Calculated properties

Ag1 O2 Y1 [P6₃/mmc, #194] was studied in r2SCAN meta-GGA, where its electron Fröhlich mass equals 0.67 m₀.
Mg2 Si1 [Fm3̄m, #225] was studied in r2SCAN meta-GGA, where its Fröhlich effective mass for holes equals 0.52 m₀ and its electron Fröhlich mass equals 0.28 m₀.
Cd4 Se1 Te3 [Pmm2, #25] was studied in r2SCAN meta-GGA, where its Fröhlich effective mass for holes equals 0.46 m₀ and its electron Fröhlich mass equals 0.092 m₀.